When CrVO3 in R3c is calculated with r²SCAN+U, the elastic shear modulus is 106 GPa, the Young's modulus E is 275 GPa, the Poisson coefficient is 0.30, the density is 5.05 g/cm3, the B is 229 GPa and the elastic anisotropy index Aᵁ is 0.05. When CaZnSi2O6 clinopyroxene is calculated with DFT-r2SCAN, the calculated band-gap energy is 4.98 eV. We ran DFT-r2SCAN on LaCrAsO in P4/nmm and found that its bulk elastic modulus is 78 GPa. We ran r²SCAN+rVV10 on NH4Al(CO3)(OH)2 in Pnma and found that its RMS atomic displacement (Al, a axis, 298 K) is 0.074 Å, its root-mean-square displacement of aluminum atoms along b at 298 K is 0.115 Å, its u_rms of Al along c at 298 K is 0.087 Å, its RMS atomic displacement (C, a axis, 298 K) is 0.093 Å, its root-mean-square displacement of carbon atoms along b at 298 K is 0.120 Å and its u_rms of C along c at 298 K is 0.083 Å. We ran DFT-r2SCAN on InGa2F9 in P321 (absolute temperature 300 K) and found that its heat-carrier mean free path (median) is 18 nm, its κ-weighted median phonon speed is 2.8 km/s and its τ_median of heat-conducting phonons is 6.7 ps. When La2Y3Sn2 in C2/m is calculated with DFT-r2SCAN, the electronic density of states N(EF) with SO coupling is 0.54 per eV per atom. We ran DFT-r2SCAN on Sr3Au4In2Ga2 in P-3m1 and found that its Sr 4d projected DOS at the Fermi level (states/eV per Sr atom) is 0.44, its Au 5d projected DOS at the Fermi level (states/eV per Au atom) is 0.093, its In 5s projected DOS at the Fermi level (states/eV per In atom) is 0.059, its In 5p projected DOS at the Fermi level (states/eV per In atom) is 0.57, its Ga 4s projected DOS at the Fermi level (states/eV per Ga atom) is 0.032 and its Ga 4p projected DOS at the Fermi level (states/eV per Ga atom) is 1.13. When Ti5Ta2Mo5 in C2/m is calculated with DFT-r2SCAN, the ε′(633 nm) is -2.6 and the imaginary relative permittivity (2nk) at 633 nm is 27.